AgPtSe2 (P-1) by r²SCAN+rVV10 => cell volume 160.9 Å³, number of formula units Z 2
Y₃ZrIr₄ (P4/mmm) by r²SCAN => cell volume 155.7 Å³, number of atoms in the cell 8
Zr₄O₂SbS (P-6m2) by GGA-PBEsol => cell volume 125.7 Å³, number of atoms in the cell 8
BaPb₁₅Se₁₆ (Im-3m) by r²SCAN+rVV10 => cell volume 1881 Å³, number of atoms in the cell 64
Zn₃AlSb₃ (P2/m) by r²SCAN+rVV10 => cell volume (Z = 2) 358.4 Å³
Zr2Ta2C3 (C2/m) by r²SCAN => cell volume 191.4 Å³, number of atoms in the cell 14
Fe₅Pt₄Ni (Pmmm) by MACE-MPA-0 (machine-learned potential) => cell volume 136.0 Å³, number of atoms in the cell 10, volume per atom 13.60 Å³
Zr₃HfN₂ (Amm2) by PET-MAD-S 1.6 (machine-learned potential) => cell volume 191.0 Å³, number of formula units Z 2
HfZrCl₈ (P2) by PBE+D3(BJ) (remark: doubtful) => cell volume 272.6 Å³, number of atoms in the cell 10
InSc₃SeTe₅ (R3m) by DFT-LDA => cell volume (hexagonal axes, Z = 3) 813.0 Å³
ZrTiO₂ (P321) by AM05 => cell volume (12 atoms) 137.2 Å³
FeZn (P4/mmm) by r²SCAN => cell volume 25.02 Å³, number of formula units Z 1